According to HSE06, orthorhombic Zn3MoN4 [#31] has a calculated least direct gap of 3.56 eV.
At the r²SCAN+rVV10 with HSE06 band edges level, a Se self-interstitial in orthorhombic KCu2NbSe4 [#40] (in the growth that favours it most) shows a formation energy with Fermi level at valence band top (charge +2) of 0.99 eV, a formation energy with Fermi level at valence band top (charge +1) of 0.77 eV, a formation energy with Fermi level at valence band top (charge 0) of 0.36 eV, a formation energy with Fermi level at valence band top (charge -1) of 2.19 eV and a formation energy with Fermi level at valence band top (charge -2) of 4.37 eV.
According to PBEsol, orthorhombic ordered Hf0.5Zr0.5WSi [#38] has a calculated band gap of 0.0 eV.
At the r2SCAN level, Nb8PdGe2Sb4 [I-42m] shows an elastic constant (C11) of 264 GPa, an elastic constant (C12) of 114 GPa, an elastic constant (C13) of 95.3 GPa, an elastic constant (C33) of 304 GPa, an elastic constant (C44) of 68.5 GPa and an elastic constant (C66) of 73.8 GPa.
According to r²SCAN + spin-orbit coupling, p-type conduction in tetragonal Ag2CdSiTe4 [#121] (remark: The undoped crystal's own electrons and holes change the coefficient by 10 μV/K or more up to 10¹⁸ per cm³ at 600 K and up to 10¹⁹ at 900 K, and the second set's often at heavier doping and lower temperature too. Those values, of which some even have their sign reversed, hang on the gap, and on giving electrons and holes the same relaxation time. r2SCAN usually makes a gap too narrow. HSE06 gives these bands a gap of 0.90 eV) has a highest power factor over relaxation time (with a coefficient of at least 100 microvolt per K, 300 K) of 5.4 ×10¹⁰ W/(m K² s) and a highest power factor over relaxation time (with a coefficient of at least 100 microvolt per K, 600 K) of 27 ×10¹⁰ W/(m K² s).
According to r²SCAN + spin-orbit coupling, ScB2C2 [Pbam] (remark: The undoped crystal's own electrons and holes change the coefficient by 10 μV/K or more up to 10²¹ per cm³ at 300 K, up to 10²¹ at 600 K and up to 10²¹ at 900 K, and the second set's often at heavier doping and lower temperature too. Those values, of which some even have their sign reversed, hang on the overlap, and on giving electrons and holes the same relaxation time. r2SCAN can close a real gap) has a undoped Seebeck coefficient (a, 300 K) of -1 μV/K, a undoped Seebeck coefficient (b, 300 K) of -3 μV/K and a undoped Seebeck coefficient (b, 600 K) of -5 μV/K.
According to HSE06 (with r²SCAN's spin-orbit coupling added), monoclinic BiAuO2 [#11] (gap: HSE06, wavelength: 633, thickness: 500) has a calculated band gap with spin-orbit coupling of 1.59 eV and a calculated excess of the least direct gap over the band gap with spin-orbit coupling of 0.64 eV.
According to r²SCAN+rVV10, monoclinic LaYScTe3 [#11] has a field gradient Vzz (Sc) of 1.58 ×10²¹ V/m², a field gradient's asymmetry (Sc) of 0.21, a quadrupole coupling size (Sc) of 8.40 MHz and a highest NQR line (Sc) of 1.79 MHz.
At the HISS level, trigonal InAl2N3 [#156] (+1.5% biaxial strain in the (10-10) plane) shows a calculated smallest direct gap of 2.679 eV.
According to the study of a defect in HSE06 (with r²SCAN+rVV10's lattice and size correction), interstitial H in PmCdF5 [P-1] (remark: 4f levels left out) has an interstitial hydrogen's donor level below the conduction-band bottom, by HSE06 of 0.78 eV, a defect's acceptor level by HSE06, above the valence-band top of 5.37 eV, a defect's deepest level by HSE06, from the nearer band edge of 0.78 eV and a formation energy of interstitial H⁺ at the valence-band top, from H2 gas, by HSE06 of -3.24 eV.
At the r2SCAN level, rhombohedral Sc2(SeO3)3·3H2O [#161] shows a strongest Raman line of 863 cm-1, a strongest Raman line percent of area of 6, a strongest Raman line efficiency of 42 ×10⁻⁹ per cm per sr, a total Raman efficiency of 650 ×10⁻⁹ per cm per sr and a mean electronic permittivity of 2.98.
According to r2SCAN, hexagonal Zr5Bi3P [#193] has a mean Bader charge (Zr) of 1.20 e, a mean Bader charge (Bi) of -1.42 e and a mean Bader charge (P) of -1.73 e.
At the r2SCAN level, rhombohedral SrAu2Zn [#166] shows an energy of formation of -0.6 eV per atom.
According to r2SCAN, hexagonal Mo6Mn6P7 [#174] has an electrons per atom (filled shells, Mo 4d) of 5.5, a band centre from the Fermi level (filled shells, Mo 4d) of -3.03 eV, an electrons per atom (filled shells, Mn 3d) of 5.7, a band centre from the Fermi level (filled shells, Mn 3d) of -3.04 eV, an electrons per atom (filled shells, P 3p) of 3.7 and a band centre from the Fermi level (filled shells, P 3p) of -5.07 eV.
According to RPA+ on r²SCAN's orbitals, Ge_{i} diffusion in monoclinic ZrO2 (q=0) (remark: this method missed its lab check) has a migration barrier (within the (1 0 0) plane) of 2.70 eV.
According to r2SCAN, monoclinic Sr2Pd6BiSb [#12] has a field gradient Vzz (Sr) of 0.76 ×10²¹ V/m², a field gradient's asymmetry (Sr) of 0.04, a quadrupole coupling size (Sr) of 5.60 MHz, a highest NQR line (Sr) of 0.933 MHz, a field gradient Vzz (Bi) of 30.3 ×10²¹ V/m² and a field gradient's asymmetry (Bi) of 0.03.